We ran GGA-PBEsol on Cu2SnSe2S in Cmc2_1 and found that its calculated electronic band gap is 0.00 eV.
When LiFeI4 in P2/m (ferromagnetic (001) sheets with alternating magnetization) is calculated with HSE06 (remark: doubtful: a label or description may not fit the structure that was computed), the calculated electronic band gap is 1.03 eV.